Computed values

According to G0W0 from r²SCAN, Cu5GeP (space group P4/mmm) has an inelastic lifetime τ of 2 eV electrons in the G0W0 approximation of 17.2 fs, an electron λ_inel (2 eV, G₀W₀) of 11.6 nm, an electron λ_inel (5 eV, G₀W₀) of 2.8 nm, a G0W0 quasiparticle lifetime of holes 2 eV below the Fermi level of 12.7 fs and a hole λ_inel (2 eV, G₀W₀) of 4.1 nm. According to G0W0 from r²SCAN, Y3Se4 (space group Cmmm) (start: r²SCAN) has an inelastic lifetime τ of 2 eV electrons in the G0W0 approximation of 3.6 fs, an electron λ_inel (2 eV, G₀W₀) of 1.5 nm and an electron λ_inel (5 eV, G₀W₀) of 0.8 nm. At the G0W0 from r²SCAN level, NiAs-type scandium monotelluride shows an inelastic lifetime τ of 2 eV electrons in the G0W0 approximation of 1.5 fs, an electron λ_inel (2 eV, G₀W₀) of 0.4 nm, an electron λ_inel (5 eV, G₀W₀) of 0.6 nm, a G0W0 quasiparticle lifetime of holes 2 eV below the Fermi level of 15.9 fs and a hole λ_inel (2 eV, G₀W₀) of 7.4 nm. At the G0W0 from r²SCAN level, Po2Te3 (space group R-3m) (start: r²SCAN) shows an inelastic lifetime τ of 2 eV electrons in the G0W0 approximation of 5.2 fs, an electron λ_inel (2 eV, G₀W₀) of 5.5 nm, a G0W0 quasiparticle lifetime of holes 2 eV below the Fermi level of 6.1 fs, a hole λ_inel (2 eV, G₀W₀) of 8.5 nm and an electron λ_inel (5 eV, G₀W₀) of 5.9 nm.